DFT results

r²SCAN run on K2NaCa2TiSi7O19(OH) (P-1) finished: conduction-band density-of-states effective mass = 18 mₑ, NC (300 K) = 2e+21 cm⁻³, ΔE to next CB = 0.31 eV, valence-band hole effective mass = 23 mₑ, DOS effective mass m*_DOS (holes) = 13 mₑ, effective density of states for holes at T = 300 K = 1.1e+21 cm⁻³